DFT results

formula	symmetry	theory	result
triclinic Nb	P-1	r²SCAN	cell volume 222.6 Å³; number of atoms in the cell 12; volume per atom 18.55 Å³
orthorhombic LaNi5Zn7 intermetallic	Imm2	r²SCAN	cell volume (26 atoms) 361.1 Å³; volume per atom 13.89 Å³
Re2GaC	P63/mmc	CHGNet 0.3.0 (machine-learned potential)	cell volume (8 atoms) 101.5 Å³
GeBi2Se2Te2	R-3m	PBEsol	cell volume (hexagonal axes) 580.2 Å³; number of atoms in the cell 21
Mg3Hg2STe4	R3m	HSE06	cell volume (hexagonal axes) 964.0 Å³; number of formula units Z 3
InB2N3	P63/mcm	rev-vdW-DF2	cell volume 146.2 Å³; number of formula units Z 2
hexagonal V4AuGeN2	P-6m2	r²SCAN	cell volume 97.04 Å³; number of atoms in the cell 8
triclinic magnesium beryllium cadmium selenide (MgBe3Cd2Se6)	P1	SevenNet-l3i5 (machine-learned potential)	cell volume (Z = 1) 271.5 Å³